r2SCAN gives NbRh [Pmma, orthorhombic] a unit cell volume (12 atoms) of 187.7 Å³ and a volume per atom of 15.64 Å³.

Hartree-Fock predicts that Ga4SnSb2Te [I-42m] has a conventional cell volume of 495.7 Å³ and a number of formula units Z of 2.

PBEsol gives K2NaRbAg2Bi2 [Pm, monoclinic] a volume of the unit cell of 269.6 Å³ and a number of formula units Z of 1.

r2SCAN predicts that Zr3CuGa3 [C2/m, monoclinic] has a unit-cell volume (Z = 4) of 504.6 Å³.

MACE-MPA-0 (machine-learned potential) predicts that Pt4CuAl3 [P4/mmm, tetragonal] has a cell volume of 115.7 Å³ and a number of atoms in the cell of 8.

PBE gives Zr2Fe14Co3 [R-3m, rhombohedral] a cell volume V (hexagonal axes) of 729.0 Å³ and a number of atoms in the cell of 57.

SevenNet-l3i5 (machine-learned potential) gives NbTaSi3C5 [P3m1] a cell volume V of 119.6 Å³ and a number of atoms in the cell of 10.

r2SCAN+rVV10 gives Na3LaEr2Te6 [C2/m] a unit cell volume (24 atoms) of 760.8 Å³.

PET-OMat-S (machine-learned potential) gives Co3Cu4 [I4mm] a unit cell volume of 159.8 Å³ and a number of atoms in the cell of 14.

rigid-ion Morse (force field) predicts that zirconium germanate [P21212, orthorhombic] has a cell volume V of 131.8 Å³, a number of atoms in the cell of 12 and a volume per atom of 10.98 Å³.

r2SCAN+rVV10 gives C7H5MnNO5 [P21/c, monoclinic] a volume of the unit cell of 738.7 Å³, a number of atoms in the cell of 76 and a volume per atom of 9.720 Å³.

r2SCAN gives Ti2Te [Pnnm, orthorhombic] a conventional cell volume of 694.1 Å³ and a number of formula units Z of 12.